Simulation summary

Task: estimate the r2SCAN+rVV10 result for Mg(10-11) (P6<sub>3</sub>/mmc) on top of BaTe<sub>2</sub>(101) (I4/mcm) (remark: this method failed a lab check: work of separation).
Answer: work of separation W<sub>sep</sub> 1.24 J m⁻²

Task: estimate the r2SCAN+rVV10 result for Mo(110)/LiYF<sub>4</sub>(112) (scheelite structure) (remark: this method failed a lab check: a work of adhesion's change between two substrates).
Answer: work of separation W<sub>sep</sub> 0.630 J m⁻², metal–substrate work of adhesion W<sub>a</sub> (not exceeding 2σ_metal) 0.635 J m⁻² and angle of contact 144 °

Task: estimate the r2SCAN+rVV10 result for Ir(111)/IrO<sub>2</sub>(110) (rutile structure).
Answer: work of separation W<sub>sep</sub> 2.38 J m⁻², metal–substrate work of adhesion W<sub>a</sub> (not exceeding 2σ_metal) 2.38 J m⁻², angle of contact 101 ° and interfacial distance 1.78 angstrom

Task: estimate the r2SCAN+rVV10 result for LuIr<sub>2</sub>(110) (Fd-3m) on top of CdS(110) (F-43m) (remark: this method failed a lab check: work of separation).
Answer: work of separation W<sub>sep</sub> 2.01 J m⁻²

Q: What does r2SCAN+rVV10 give for Pt(100) (Fm-3m) on top of InTe(100) (Fm-3m)?
A: The work of separation W<sub>sep</sub> is 2.45 J m⁻², the shortest nearest-neighbor distance across the interface is 2.58 angstrom and the interfacial contact potential is 1.45 eV.

Task: estimate the r2SCAN+rVV10 result for Cu(100) (Fm-3m) on top of CaSnF<sub>6</sub>(11-20) (R-3) (remark: this method failed a lab check: work of separation).
Answer: work of separation W<sub>sep</sub> 0.502 J m⁻²